hafnium pentatelluride (HfTe5) (space group #8) | HSE | theoretical layer band gap: 0.76 eV
CaMn(HAsO4)2·2H2O (space group #2) | HSE | theoretical layer band gap: 4.27 eV
Br1 H2 Np1 (space group #166) | r2SCAN+rVV10 | theoretical layer band gap: 1.33 eV | theoretical layer least direct gap: 1.46 eV | theoretical layer band gap with spin-orbit coupling: 1.18 eV
I2 Pb1 Y2 (space group #166) | HSE | theoretical layer band gap: 0.44 eV
AsP (space group P3m1) | HSE | theoretical layer band gap: 2.54 eV
TlPaOBr4 (space group C2/m) | HSE | theoretical layer band gap: 3.38 eV
cadmium hydroxide (Cd(OH)2) (space group #164) | HSE | theoretical layer band gap: 3.85 eV
Sb1 Sc1 Se3 (space group #11) | HSE | theoretical layer band gap: 1.29 eV
Br1 I1 O2 Sr2 Zn1 (space group #107) | HSE | theoretical layer band gap: 3.29 eV
Au2 F8 Zn1 (space group #12) | r2SCAN+rVV10 | theoretical layer band gap: 2.34 eV | theoretical layer band gap with spin-orbit coupling: 2.26 eV
VOBr2 (space group Immm) | HSE | theoretical layer band gap: 1.03 eV
Al1 Ga1 S3 (space group #36) | HSE | theoretical layer band gap: 3.95 eV
Pt1 Rh3 Te8 (space group #12) | r2SCAN+rVV10 | theoretical layer band gap: 0.00 eV
Cu(IO3)2·2H2O (space group #14) | HSE | theoretical layer band gap: 3.99 eV
Cl1 Fe1 H1 O1 (space group #14) | HSE | theoretical layer band gap: 3.96 eV
In4 S1 Se3 (space group #31) | HSE | theoretical layer band gap: 1.89 eV
I6 Mg1 V2 (space group #12) | HSE | theoretical layer band gap: 3.92 eV
C6H7ClCoN2O3 (space group #14) | HSE | theoretical layer band gap: 2.73 eV
ScInSe3 (space group Cmc21) | HSE | theoretical layer band gap: 1.68 eV
platinum disulfide (PtS2) (space group #61) | r2SCAN+rVV10 | theoretical layer band gap: 2.21 eV | theoretical layer least direct gap: 2.22 eV | theoretical layer band gap with spin-orbit coupling: 2.16 eV
Pu1 Te3 (space group #63) | r2SCAN+rVV10 | theoretical layer band gap: 0.00 eV
Ca2 Ga2 O2 Se3 (space group #164) | HSE | theoretical layer band gap: 0.86 eV